First-principles data

SevenNet-0 (machine-learned potential) run on AsCu₂F (P-4m2) (remark: doubtful: it relaxed to a cell whose proportions differ from the given one's by over 8%) finished: unit-cell volume (4 atoms) = 56.86 Å³
PET-OMAD-S (machine-learned potential) run on half-Heusler MgPtSb (F-43m) finished: unit-cell volume = 247.1 Å³, number of formula units Z = 4
PBEsol run on YRh2GaSi (P4/nmm) finished: unit-cell volume (Z = 2) = 166.5 Å³, volume per atom = 16.65 Å³
PBE run on In (Im-3m) finished: unit-cell volume = 54.65 Å³, number of atoms in the cell = 2
PET-OMat-S (machine-learned potential) run on Ga₂In₂Se₃Te (Fmm2) finished: unit-cell volume (32 atoms) = 900.3 Å³, volume per atom = 28.14 Å³
r2SCAN run on CsH₂N (Cm) finished: unit-cell volume (Z = 2) = 150.0 Å³
r2SCAN run on CuH₂NaSe₂ (Pccm) (remark: doubtful: it relaxed to a cell whose proportions differ from the given one's by over 8%) finished: unit-cell volume (12 atoms) = 226.0 Å³
r²SCAN+rVV10 run on Hf6TlB8Bi3 (P-6m2) finished: unit-cell volume = 270.4 Å³, number of formula units Z = 1
r2SCAN run on AlCa₂Pt₄Zn₃ (P-4m2) finished: unit-cell volume (10 atoms) = 184.2 Å³, volume per atom = 18.42 Å³
SevenNet-l3i5 (machine-learned potential) run on PdCu3N (Pm-3m) finished: unit-cell volume = 58.33 Å³, number of formula units Z = 1, volume per atom = 11.67 Å³
HSE12 run on As₂La₆PSb₃ (C2/m) finished: unit-cell volume = 762.7 Å³, number of formula units Z = 2
PBEsol run on γ-NOTa finished: unit-cell volume (24 atoms) = 319.4 Å³
r2SCAN run on AuCd₂S₄Sb (P-3m1) finished: unit-cell volume = 209.8 Å³, number of formula units Z = 1
r2SCAN run on BeH₃K (P2₁/c) finished: unit-cell volume (Z = 4) = 269.4 Å³
r2SCAN run on CrSiV₆ (Pm-3) finished: unit-cell volume (8 atoms) = 103.3 Å³
r2SCAN run on GeNaO₅V (Cc) finished: unit-cell volume = 380.2 Å³, number of atoms in the cell = 32
PBEsol run on As₂Ba₂F₂IrRh (P-4m2) finished: unit-cell volume = 160.0 Å³, number of atoms in the cell = 8
LDA run on alpha-PbO2-type tin dioxide (Pbcn) finished: unit-cell volume = 137.8 Å³, number of formula units Z = 4
r2SCAN run on Lu₅Sc₃Te (P-62m) finished: unit-cell volume = 243.0 Å³, number of formula units Z = 1
r2SCAN run on Gd6O(CO3)6(OH)4 (P3) finished: unit-cell volume = 409.9 Å³, number of atoms in the cell = 39
r²SCAN+D4 run on INbTe₄ (C2/m) finished: unit-cell volume = 915.4 Å³, number of atoms in the cell = 24
r2SCAN run on GeLaPd₂Si (I4mm) finished: unit-cell volume = 188.6 Å³, number of formula units Z = 2
PET-OMat-S (machine-learned potential) run on BiIn₆Pt₃ (Cm) finished: unit-cell volume (Z = 2) = 500.7 Å³
r2SCAN run on Ca2Ru4B2Sn3Si (I4mm) finished: unit-cell volume (24 atoms) = 422.7 Å³
MACE-MPA-0 (machine-learned potential) run on Ca3Zn2O5 (R-3m) finished: unit-cell volume (hexagonal axes) = 372.6 Å³, number of atoms in the cell = 30
r2SCAN run on Cr₅CsSe₆Te₂ (C2/m) finished: unit-cell volume (28 atoms) = 676.2 Å³, volume per atom = 24.15 Å³
rVV10 run on GeSiW (I4mm) finished: unit-cell volume (6 atoms) = 89.20 Å³
r2SCAN run on Ra2NiN2 (I4/mmm) finished: unit-cell volume = 232.5 Å³, number of formula units Z = 2
r2SCAN run on La₂N₃Sc (Cm) finished: unit-cell volume (Z = 24) = 2347 Å³
rVV10 run on GeBi3GaSe7 (P3m1) finished: unit-cell volume = 328.7 Å³, number of atoms in the cell = 12, volume per atom = 27.39 Å³
r2SCAN run on LiMoN₂ (R-3m) finished: unit-cell volume (hexagonal axes, Z = 3) = 115.5 Å³
PBEsol run on NiRuW₂ (P4/mmm) finished: unit-cell volume = 54.90 Å³, number of formula units Z = 1